DFT results

GdCu₂Al₃ (P6/mmm) by r2SCAN+SOC (remark: another spin order may be lower) → magnetic moment 7.10 μB per formula unit
LaFeNi₈Si₄ (I4/mcm) by DFT (r2SCAN) (remark: the magnetic order is undecided) → magnetic moment 2.45 μB per formula unit
NaTiHg (P21/c) by DFT (r2SCAN) (remark: the magnetic order is undecided) → magnetic moment 0.00 μB per formula unit
FeTe₂ (iron ditelluride) (C2/m) by r2SCAN+rVV10 → magnetic moment 0.00 μB per formula unit